Simulation summary

GW (G0W0@r2SCAN) run on rhombohedral magnesium indium selenide (#166) finished: computed min. direct gap = 1.73 eV, Z factor at the valence band edge = 0.77, Z_CBM = 0.80, computed band-gap energy (incl. SOC) = 1.61 eV, computed minimum direct band gap with spin-orbit coupling = 1.61 eV
mBJ run on orthorhombic Li₈SnGeO₈ (#38), under +4.5% shear between [010] and [001] finished: computed direct band gap = 5.178 eV